DFT results

Crystal & Symmetry & Functional & Result \\
\hline
orthorhombic Hf$_3$CBi & Cmcm, #63 & DFT-r2SCAN & field gradient Vzz (C) -0.48 ×10²¹ V/m²; field gradient's asymmetry (C) 0.33; field gradient Vzz (Bi) -7.00 ×10²¹ V/m²; field gradient's asymmetry (Bi) 0.09; quadrupole coupling size (Bi) 71.4 MHz; highest NQR line (Bi) 11.9 MHz \\
trigonal ThTlCsCl$_6$ & P-31c, #163 & r2SCAN+rVV10 & field gradient Vzz (Cs) 3.64 ×10²¹ V/m²; field gradient's asymmetry (Cs) 0.00; quadrupole coupling size (Cs) 0.302 MHz; highest NQR line (Cs) 0.065 MHz; field gradient Vzz (Tl) 10.0 ×10²¹ V/m²; field gradient's asymmetry (Tl) 0.00 \\
trigonal AgPt$_2$Sr$_6$ & P-31m, #162 & DFT-r2SCAN & field gradient Vzz (Sr) 4.82 ×10²¹ V/m²; field gradient's asymmetry (Sr) 0.77; quadrupole coupling size (Sr) 35.6 MHz; highest NQR line (Sr) 5.63 MHz; field gradient's asymmetry (Ag) 0.00 \\
cubic Rh$_7$Y$_4$Sb$_6$ & Im-3m, #229 & DFT-r2SCAN & field gradient Vzz (Y) 12.4 ×10²¹ V/m²; field gradient's asymmetry (Y) 0.00; field gradient Vzz (Sb) 9.42 ×10²¹ V/m²; field gradient's asymmetry (Sb) 0.00; quadrupole coupling size (Sb) 124 MHz; highest NQR line (Sb) 37.1 MHz \\
orthorhombic TiGaCs$_2$Br$_6$ & Immm, #71 & r2SCAN+U+rVV10 & field gradient Vzz (Cs) -0.64 ×10²¹ V/m²; field gradient's asymmetry (Cs) 0.50; quadrupole coupling size (Cs) 0.053 MHz; highest NQR line (Cs) 0.011 MHz; field gradient Vzz (Ga) -0.33 ×10²¹ V/m²; field gradient's asymmetry (Ga) 0.05 \\
orthorhombic Al$_3$Cu$_3$Zr$_2$Hf & Amm2, #38 & DFT-r2SCAN & field gradient Vzz (Hf) -21.5 ×10²¹ V/m²; field gradient's asymmetry (Hf) 0.49; quadrupole coupling size (Hf) 1754 MHz; highest NQR line (Hf) 366 MHz; field gradient Vzz (Zr) -8.77 ×10²¹ V/m²; field gradient's asymmetry (Zr) 0.63 \\
Ca2ScSbO6 & P21/c & DFT-r2SCAN & field gradient Vzz (Ca) -2.43 ×10²¹ V/m²; field gradient's asymmetry (Ca) 0.09; quadrupole coupling size (Ca) 2.40 MHz; highest NQR line (Ca) 0.513 MHz; field gradient Vzz (Sc) -0.56 ×10²¹ V/m²; field gradient's asymmetry (Sc) 0.90 \\
monoclinic UCuBaS$_4$ & P2$_1$/m, #11 & DFT-r2SCAN & field gradient Vzz (Ba) 6.90 ×10²¹ V/m²; field gradient's asymmetry (Ba) 0.29; quadrupole coupling size (Ba) 39.4 MHz; highest NQR line (Ba) 19.9 MHz; field gradient Vzz (Cu) -4.68 ×10²¹ V/m²; field gradient's asymmetry (Cu) 0.86 \\